{"compound": "RuHg3", "space_group": "No. 221", "method": "DFT-r2SCAN", "unit cell volume [Å³]": 74.56, "number of formula units Z": 1}